[HSE12s] Fe2ReSi3 (space group #65) (remark: another spin order may be lower): total magnetic moment = 5.55 μB/formula unit